a dielectric-dependent hybrid + SOC gives the interface of AgTaO3 with BaTiO3, strained to AgTaO3 (001) (remark: this method failed a lab check: barrier for electrons) a conduction-band offset (BaTiO3 minus AgTaO3) of -0.380 eV.
optB88-vdW predicts that Zr4NbC5 in R-3m has an average DOS within approximately ±0.4 eV of the Fermi level of 0.238 states/eV per atom.
SOGGA predicts that BaCuMnTe3 in P21/m (keeping the BaCuMnSe3 lattice) has a net magnetization of 0.3 μ_B/atom.
WC gives the KAuCl2(11-20) surface in P63/mmc (film 12.4 angstroms in thickness) a theoretical smallest valence-to-conduction band gap at the same k-point of 3.591 eV.